Simulation summary

La2Au4Al3 [Cmce] by DFT (r2SCAN) => V/N 20.8 Å^3/atom
Fe2NiPt [Pmmm] by DFT (r2SCAN) => reflectance (λ = 450 nm) 58 %, reflectance (λ = 550 nm) 64 %, reflectance (λ = 633 nm) 61 %, reflectance (λ = 650 nm) 60 %
RbGaBP₂O₈(OH) [P2₁/c] by DFT (r2SCAN) => average Rb Bader charge 0.91 e, average Ga Bader charge 2.13 e, average H Bader charge 0.60 e, average B Bader charge 2.45 e, average P Bader charge 3.90 e, average O Bader charge -1.54 e
Na(O₂)₂ [P4/mbm] by DFT (r2SCAN) => hole effective mass in the ab plane 6.4 m₀, hole eff. mass (c direction) 29 m₀
Cu2O [Pn-3m], Cl on O's site next to Zn on Cu's site by DFT (r2SCAN) (remark: the host may rearrange around Cl_O–Zn_Cu(-1); the host may rearrange around Cl_O–Zn_Cu(-2)) => (1−/2−) level relative to the valence band maximum 1.10 eV
lanthanum arsenate (LaAsO₄) [I4₁/amd] by DFT (r2SCAN) => magnitude of the As quadrupole coupling constant 25.3 MHz, highest nuclear quadrupole resonance frequency of arsenic 12.6 MHz, principal component of the electric field gradient at the oxygen site 12.6 ×10²¹ V/m², electric field gradient asymmetry η at the oxygen nucleus 0.05, magnitude of the O quadrupole coupling constant 7.83 MHz, highest nuclear quadrupole resonance frequency of oxygen 2.35 MHz
Sc₆GeAs₂Se₃ [C2/m] by DFT (r2SCAN) => density of states at the Fermi energy 0.32 per eV per atom
SbAsSe₃ [Pnma], antisite Se on the As sublattice (SeAs) by r2SCAN+rVV10 with HSE06 band edges (remark: further charges may be stable) => (1+/1−) level relative to the valence band maximum 0.56 eV, (1+/1−) level's depth below the conduction band minimum 0.38 eV
Rb₂K₂SI₂ [I4/mmm] by r2SCAN+rVV10 => hull distance 78 meV atom⁻¹, atomisation energy per atom 2.80 eV per atom, ρ 2.78 g cm⁻³, E_form (SOC) -1.435 eV per atom
C₂₆H₃₄N₈NiO₆S₂ [P1̄] by r2SCAN+rVV10 => n(C 2p) per atom summed over filled states 2.7, DOS-weighted average of E − E_VBM over occupied C 2p states -5.79 eV, n(O 2p) per atom summed over filled states 4.5, DOS-weighted average of E − E_VBM over occupied O 2p states -4.34 eV, n(S 3p) per atom summed over filled states 4.4, DOS-weighted average of E − E_VBM over occupied S 3p states -2.15 eV
Y₂OTe₂ [Ibam] by r2SCAN+rVV10 => minimum yttrium–oxygen bond distance d_min 2.29 Å, minimum yttrium–tellurium bond distance d_min 3.06 Å
vanadium pentoxide (V₂O₅) [Pnma], electrons in the conduction band by r2SCAN with spin–orbit coupling => Seebeck coefficient α for a doping density of 1e+18/cm³ at room temperature -685 μV K⁻¹, Seebeck coefficient α for a doping density of 1e+19/cm³ at room temperature -487 μV K⁻¹, Seebeck coefficient α for a doping density of 1e+20/cm³ at room temperature -292 μV K⁻¹, Seebeck coefficient α for a doping density of 1e+21/cm³ at room temperature -115 μV K⁻¹
magnesium mercury sulfide Mg₂HgS₃ [Fdd2], substitutional La on the Hg site (LaHg), in the growth environment that most promotes this defect by r2SCAN with HSE06 band edges => energy of formation for net charge +1 with the electron chemical potential at the VBM -0.28 eV, energy of formation for net charge -1 with the electron chemical potential at the VBM 4.97 eV
calcium bismuth palladium oxide CaBi₂PdO₆ [R3], (011̄2) surface, O termination above O and 2 Bi, from the bulk band edges by DFT (r2SCAN) => surface electron affinity (EA) 3.49 eV
MoBO₃ [R3̄c] by r2SCAN+U => shear modulus 81 GPa, elastic modulus 214 GPa
BeZn₃S₂Se₂ [Cmm2], under biaxial strain of -1% in the (001) plane by DFT-PBEsol => lowest zone-centre optic mode frequency (negative when imaginary) 77.17 cm-1, mean high-frequency relative permittivity 6.463, direction-averaged n(0) 2.542
zirconium tin carbide MAX phase [P6₃/mmc] by DFT (r2SCAN) => Tc (μ* = 0.10) 0.38 K, Tc (μ* = 0.16) 0.00 K
Ag2UBr6 [R-3] by r2SCAN+U => on-site magnetic moment m_U 1.98 μ_B
germane (GeH₄) [P2₁2₁2₁] by r2SCAN with spin–orbit coupling => spin splitting of the valence band 0.00 meV, CB spin splitting 0.00 meV
BSeCl [C2/m] by r2SCAN+rVV10 => principal component of the electric field gradient at the chlorine site 20.8 ×10²¹ V/m², electric field gradient asymmetry η at the chlorine nucleus 0.66, magnitude of the Cl quadrupole coupling constant 41.2 MHz, highest nuclear quadrupole resonance frequency of chlorine 22.0 MHz
indium vanadium oxide In₂VO₅ [Pna2₁] by hybrid DFT (HSE06) => calculated Eg (direct) 2.52 eV
Tl3AsS3 [R3m] by r2SCAN+rVV10 and r2SCAN => position of the strongest infrared absorption band 321 cm-1, absolute infrared intensity of the most intense band 801 km/mol, IR intensity summed over all modes 2457 km/mol, maximum polar-mode LO frequency ωLO 360 cm-1
cerium nickel ruthenium boride CeNiRu₂B₂ [Cmmm] by DFT (r2SCAN) => interband part of Im ε(ω) at a photon energy of 0.5 eV 24, interband part of Im ε(ω) at a photon energy of 0.75 eV 30, interband part of Im ε(ω) at a photon energy of 1 eV 34, interband part of Im ε(ω) at a photon energy of 1.25 eV 36, interband part of Im ε(ω) at a photon energy of 1.5 eV 35, interband part of Im ε(ω) at a photon energy of 2 eV 26
intermetallic PdCo₈ [I4/mmm], under biaxial strain of +2% in the (001) plane by MEAM (force field) => lowest zone-centre optic mode frequency (negative when imaginary) 145.5 cm-1
lanthanum gallium garnet (La₃Ga₅O₁₂) [Ia3̄d], temperature: 300 by Boltzmann equation in PET-MAD, on a structure that the potential relaxed and DFT didn't => coherence (tunnelling) conductivity normalised to total κL at room temperature (BTE, MLIP force constants) 11.59 %, 4ph share of the total scattering rate of heat-carrying phonons at room temperature (phonon BTE with an ML potential) 2.3 %, phonon mean free path at 50% cumulative lattice thermal conductivity at room temperature (BTE, machine-learning potential) 206.4 nm, κ_lat (a axis, 300 K, MLIP-BTE) 6.83 W/m·K, lattice contribution to the thermal conductivity along b at room temperature (Boltzmann transport, ML interatomic potential) 6.83 W/m·K, lattice contribution to the c-axis thermal conductivity at room temperature from Boltzmann transport theory with a machine learning potential (MLP) 6.83 W/m·K
MnRu2Sb [P4/mmm] by DFT-PBEsol => calculated band-gap energy 0.00 eV
Pt₂SbTe₃ [P3̄m1] by hybrid DFT (HSE06) => calculated band-gap energy 0.00 eV
magnesium hafnium indium carbide MgHf₄InC₂ [P6̄m2] by DFT (r2SCAN) => interband part of Im ε(ω) at a photon energy of 0.5 eV 28, interband part of Im ε(ω) at a photon energy of 0.75 eV 29, interband part of Im ε(ω) at a photon energy of 1 eV 25, interband part of Im ε(ω) at a photon energy of 1.25 eV 19, interband part of Im ε(ω) at a photon energy of 1.5 eV 19, interband part of Im ε(ω) at a photon energy of 2 eV 14
AgZn2GaS4 [I-42m], (110) surface, ending in AgGaS2 over S, from the bulk band edges by DFT (r2SCAN) => surface electron affinity (EA) 4.05 eV
tetragonal GeO₂(110) on a tetragonal AgGaSe₂(101) substrate by r2SCAN+rVV10 with HSE06 band edges => VBO (GeO₂ relative to AgGaSe₂) -2.82 eV, CBO (GeO₂ relative to AgGaSe₂) -0.455 eV
CuZn(110) in contact with HfSiO₄(100) by r2SCAN+rVV10 => interfacial separation 1.90 Å
intermetallic YZn₂Al [R3̄m] by DFT-PBEsol => intrinsic resistivity at 300 K 26.1 μΩ-cm